Computed values

At the r2SCAN level, a (001) film of Au3Ga2Al (about 10 Å thick ({001} on the underlying tetragonal axes), with Pt for the outermost Au) shows a density of states within about 0.2 eV of the Fermi energy of 0.313 states/eV per atom.
According to r2SCAN+rVV10, rhombohedral germanium(II) iodide (GeI₂) (space group R-3m, rhombohedral) has a bulk/shear modulus ratio of 1.82, a longitudinal wave speed cL of 2.48 km/s, a transverse elastic wave velocity vt of 1.40 km/s, an average elastic wave velocity vm of 1.55 km/s, a θD of 141 K and a minimum lattice thermal conductivity of 0.27 W/(m K).
At the r2SCAN level, Cu2MgSiTeSe3 (space group Cm) shows a VB1–VB2 splitting of 0.04 eV.
According to r2SCAN+rVV10, Cs3NbTeS3 (space group R3m) has an energy above the ground-state hull of 53 meV per atom, an atomization energy per atom of 3.96 eV/atom, a D_calc of 3.87 g/cm³ and a formation energy per atom including spin-orbit coupling of -1.355 eV/atom.
According to r2SCAN with spin–orbit coupling, holes in Li2ZnGeS4 (space group Pc) has a S at carrier concentration 1e+18 cm⁻³ and T = 900 K of 760 uV/K, a S at carrier concentration 1e+19 cm⁻³ and T = 900 K of 562 uV/K, a S at carrier concentration 1e+20 cm⁻³ and T = 900 K of 365 uV/K and a S at carrier concentration 1e+21 cm⁻³ and T = 900 K of 180 uV/K.
According to r2SCAN, rhombohedral Li₂BaMg₂Si₂ (space group R-3m, rhombohedral) (remark: metallic, and in good metals electrons carry most of the heat) has a bulk/shear modulus ratio of 1.21, a longitudinal wave speed cL of 5.71 km/s, a transverse elastic wave velocity vt of 3.58 km/s, an average elastic wave velocity vm of 3.94 km/s, a θD of 416 K and a minimum lattice thermal conductivity of 0.90 W/(m K).
At the r2SCAN shifted to the HSE06 gap level, orthorhombic CaBeB₁₄ (space group Imma, orthorhombic) shows a real part of the refractive index for E ∥ a at 589 nm of 3.15, an index of refraction along b at a wavelength of 589 nm of 3.07 and a refractive index for 589 nm light polarised parallel to the c-axis of 3.15.
According to r2SCAN, YCu4Ga6 (space group P-6m2) has a G-modulus of 27.7 GPa, a modulus of elasticity of 76.4 GPa, a Poisson ratio (ν) of 0.38, a D_calc of 7.43 g/cm³, an incompressibility K of 103 GPa and a universal anisotropy index A^U of 1.3.
According to HSE06, hexagonal LaPdSi (space group P-6m2, hexagonal) has a formation energy of -1.03 eV/atom.
According to r2SCAN+rVV10, rhombohedral AgSnTeSe (space group R-3m, rhombohedral) has a bulk modulus K of 39 GPa.
According to rVV10, orthorhombic bismuth selenide chloride (BiSeCl) (space group Pmmn, orthorhombic) has a formation energy of -0.70 eV/atom.
According to r2SCAN, HfTiMoCo (space group P4mm) has a G-modulus of 60.4 GPa, a modulus of elasticity of 161 GPa, a Poisson ratio (ν) of 0.33, a D_calc of 10 g/cm³, an incompressibility K of 159 GPa and a universal anisotropy index A^U of 0.21.
At the r2SCAN level, monoclinic Cu₂GaAlSe₂S₂ (space group C2, monoclinic) shows a VB1–VB2 splitting of 0.03 eV.
According to r2SCAN+rVV10, tetragonal USnTe (space group P4/nmm, tetragonal) has a formation energy of -0.75 eV/atom.
At the r2SCAN level, trigonal NdAl₂Ge₂ (space group P-3m1, trigonal) shows a resistivity–mean free path product along the worst axis of 79.5 ×10⁻¹⁶ Ω m².
At the r2SCAN+U level, orthorhombic Ti₂SnTaO₈ (space group Cmmm, orthorhombic) shows a Curie–Weiss θ of 107 K.